First-principles data

GaGe3Pt2Sc2 (space group Cm); r²SCAN; absorptive part ε2 of the interband dielectric function averaged from 800 to 2500 nm 31
GaLaRh2Sn (space group P4/nmm); r²SCAN; absorptive part ε2 of the interband dielectric function averaged from 800 to 2500 nm 34
Au2Sc (space group I4/mmm); r²SCAN; absorptive part ε2 of the interband dielectric function averaged from 800 to 2500 nm 9.3
Bi2IrMg6 (space group P-62m); r²SCAN; absorptive part ε2 of the interband dielectric function averaged from 800 to 2500 nm 17
Ba2Ga2Al3 (space group C2/m); r²SCAN; absorptive part ε2 of the interband dielectric function averaged from 800 to 2500 nm 20
Co2RhTa2 (space group P4/mbm); r²SCAN; absorptive part ε2 of the interband dielectric function averaged from 800 to 2500 nm 39
La4AuPTe2 (space group P2/m); r2SCAN+rVV10; absorptive part ε2 of the interband dielectric function averaged from 800 to 2500 nm 19
AgAlAu6Sr2 (space group C2/m); r²SCAN; absorptive part ε2 of the interband dielectric function averaged from 800 to 2500 nm 33
MoScTi2 (space group P4/mmm); r²SCAN; absorptive part ε2 of the interband dielectric function averaged from 800 to 2500 nm 36
MgPt3Rh (space group Cmcm); r²SCAN; absorptive part ε2 of the interband dielectric function averaged from 800 to 2500 nm 63
Sc6SbSe5 (space group C2/m); r²SCAN; absorptive part ε2 of the interband dielectric function averaged from 800 to 2500 nm 11
CuHf4P2Pd (space group Pm); r²SCAN; absorptive part ε2 of the interband dielectric function averaged from 800 to 2500 nm 31
Sc2TiNi2 (space group P4/mbm); r²SCAN; absorptive part ε2 of the interband dielectric function averaged from 800 to 2500 nm 37
BaCu2Sb2 (space group I4/mmm); r²SCAN; absorptive part ε2 of the interband dielectric function averaged from 800 to 2500 nm 12
Ag5AuGa2 (space group Immm); r²SCAN; absorptive part ε2 of the interband dielectric function averaged from 800 to 2500 nm 32
ZrAu3 (space group Pmmn); r²SCAN; absorptive part ε2 of the interband dielectric function averaged from 800 to 2500 nm 27